Simulation summary

SrCaZnAsP (Cmc21) by r2SCAN with spin–orbit coupling => spin-orbit splitting energy Δ$_0$ of the valence band 0.15 eV, spin splitting of the valence band 7 meV, k-linear spin-splitting coefficient of the valence band 0.33 eV Å, CB spin splitting 0.00 meV
Sr$_3$SbI$_3$ (Pm$\bar{3}$m) by r2SCAN with spin–orbit coupling => spin-orbit splitting energy Δ$_0$ of the valence band 0.50 eV, spin splitting of the valence band 0.00 meV, k-linear spin-splitting coefficient of the valence band 0.00 eV Å, conduction-band spin-orbit splitting Δ$_{SO}$ 0.002 eV, CB spin splitting 0.00 meV
NaZn2AlTe4 (I-42m) by r2SCAN with spin–orbit coupling => spin-orbit splitting energy Δ$_0$ of the valence band 0.82 eV, spin splitting of the valence band 0.00 meV, k-linear spin-splitting coefficient of the valence band 0.14 eV Å, CB spin splitting 0.00 meV, spin-splitting coefficient α for conduction electrons 0.07 eV Å
MnSr$_2$LiH$_6$ (Fm$\bar{3}$m) by r2SCAN with spin–orbit coupling => spin-orbit splitting energy Δ$_0$ of the valence band 0.018 eV, spin splitting of the valence band 0.00 meV, k-linear spin-splitting coefficient of the valence band 0.00 eV Å, CB spin splitting 0.00 meV, spin-splitting coefficient α for conduction electrons 0.00 eV Å